Simulation summary

Task: estimate the DFT (r2SCAN) result for monoclinic Au5Ag2La5 (space group C2/m).
Answer: absorption of a small sphere in water (400 to 700 nm) 31 μm²/μm³ and absorption of a small sphere in water (700 to 1350 nm) 5.2 μm²/μm³

Task: estimate the DFT (r2SCAN) result for Ba4Au3Ga (space group Pmm2).
Answer: absorption of a small sphere in water (400 to 700 nm) 35 μm²/μm³ and absorption of a small sphere in water (700 to 1350 nm) 9.0 μm²/μm³

Task: estimate the DFT (r2SCAN) result for LaAuSi2 (space group Cmcm).
Answer: absorption of a small sphere in water (400 to 700 nm) 16 μm²/μm³ and absorption of a small sphere in water (700 to 1350 nm) 5.1 μm²/μm³

Q: What does DFT (r2SCAN) give for Ca2Ni4AlP3 (space group P-4m2)?
A: The absorption of a small sphere in water (400 to 700 nm) is 25 μm²/μm³ and the absorption of a small sphere in water (700 to 1350 nm) is 8.1 μm²/μm³.

Q: What does DFT (r2SCAN) give for orthorhombic CuPt2Ni2 (space group Immm)?
A: The absorption of a small sphere in water (400 to 700 nm) is 14 μm²/μm³ and the absorption of a small sphere in water (700 to 1350 nm) is 3.1 μm²/μm³.

Q: What does DFT (r2SCAN) give for tetragonal Al3ScLa12 (space group P4/mmm)?
A: The absorption of a small sphere in water (400 to 700 nm) is 14 μm²/μm³ and the absorption of a small sphere in water (700 to 1350 nm) is 3.4 μm²/μm³.

Task: estimate the DFT (r2SCAN) result for monoclinic Au2Pd3Y2 (space group C2/m).
Answer: absorption of a small sphere in water (400 to 700 nm) 17 μm²/μm³ and absorption of a small sphere in water (700 to 1350 nm) 6.7 μm²/μm³

Q: What does DFT (r2SCAN) give for tetragonal Al6TiSc (space group P4/mmm)?
A: The absorption of a small sphere in water (400 to 700 nm) is 12 μm²/μm³ and the absorption of a small sphere in water (700 to 1350 nm) is 6.8 μm²/μm³.

Task: estimate the r²SCAN+rVV10 result for monoclinic Zr2InS4 (space group P2/m).
Answer: absorption of a small sphere in water (400 to 700 nm) 11 μm²/μm³ and absorption of a small sphere in water (700 to 1350 nm) 8.4 μm²/μm³

Task: estimate the DFT (r2SCAN) result for tetragonal HfScGe (space group P4/nmm).
Answer: absorption of a small sphere in water (400 to 700 nm) 15 μm²/μm³ and absorption of a small sphere in water (700 to 1350 nm) 5.8 μm²/μm³

Task: estimate the DFT (r2SCAN) result for rhombohedral Mg17Ba2 (space group R-3m).
Answer: absorption of a small sphere in water (400 to 700 nm) 12 μm²/μm³ and absorption of a small sphere in water (700 to 1350 nm) 2.9 μm²/μm³

Task: estimate the DFT (r2SCAN) result for Ba3Pd2Zn4 (space group C2/m).
Answer: absorption of a small sphere in water (400 to 700 nm) 28 μm²/μm³ and absorption of a small sphere in water (700 to 1350 nm) 6.2 μm²/μm³

Q: What does DFT (r2SCAN) give for Y5RhIn2 (space group Pbam)?
A: The absorption of a small sphere in water (400 to 700 nm) is 21 μm²/μm³ and the absorption of a small sphere in water (700 to 1350 nm) is 5.9 μm²/μm³.

Q: What does DFT (r2SCAN) give for orthorhombic AlPdRuSc (space group Pmmm)?
A: The absorption of a small sphere in water (400 to 700 nm) is 15 μm²/μm³ and the absorption of a small sphere in water (700 to 1350 nm) is 4.4 μm²/μm³.

Q: What does DFT (r2SCAN) give for hexagonal Zn6Au3Sr2 (space group P-62m)?
A: The absorption of a small sphere in water (400 to 700 nm) is 19 μm²/μm³ and the absorption of a small sphere in water (700 to 1350 nm) is 3.6 μm²/μm³.

Task: estimate the DFT (r2SCAN) result for Ba3Pt4As4 (space group Immm).
Answer: absorption of a small sphere in water (400 to 700 nm) 22 μm²/μm³ and absorption of a small sphere in water (700 to 1350 nm) 7.8 μm²/μm³

Q: What does DFT (r2SCAN) give for orthorhombic Zn4Pd4Sc3 (space group Immm)?
A: The absorption of a small sphere in water (400 to 700 nm) is 22 μm²/μm³ and the absorption of a small sphere in water (700 to 1350 nm) is 4.1 μm²/μm³.

Task: estimate the DFT (r2SCAN) result for hexagonal Yb3Si5 (space group P-62m).
Answer: absorption of a small sphere in water (400 to 700 nm) 14 μm²/μm³ and absorption of a small sphere in water (700 to 1350 nm) 6.1 μm²/μm³

Q: What does DFT (r2SCAN) give for full-Heusler MnRh2Si?
A: The absorption of a small sphere in water (400 to 700 nm) is 14 μm²/μm³ and the absorption of a small sphere in water (700 to 1350 nm) is 7.4 μm²/μm³.

Q: What does DFT (r2SCAN) give for CaAu2In4 (space group Cmmm)?
A: The absorption of a small sphere in water (400 to 700 nm) is 8.7 μm²/μm³ and the absorption of a small sphere in water (700 to 1350 nm) is 2.3 μm²/μm³.

Task: estimate the DFT (r2SCAN) result for orthorhombic In2Ag3Ba (space group Cmcm).
Answer: absorption of a small sphere in water (400 to 700 nm) 20 μm²/μm³ and absorption of a small sphere in water (700 to 1350 nm) 4.7 μm²/μm³

Task: estimate the DFT (r2SCAN) result for tetragonal PdRh2Mg3 (space group P4/mmm).
Answer: absorption of a small sphere in water (400 to 700 nm) 24 μm²/μm³ and absorption of a small sphere in water (700 to 1350 nm) 5.6 μm²/μm³

Q: What does DFT (r2SCAN) give for orthorhombic Rh5BaP3 (space group Cmcm)?
A: The absorption of a small sphere in water (400 to 700 nm) is 14 μm²/μm³ and the absorption of a small sphere in water (700 to 1350 nm) is 4.6 μm²/μm³.

Q: What does DFT (r2SCAN) give for tetragonal PtRu2Nb (space group P4/mmm)?
A: The absorption of a small sphere in water (400 to 700 nm) is 6.6 μm²/μm³ and the absorption of a small sphere in water (700 to 1350 nm) is 3.3 μm²/μm³.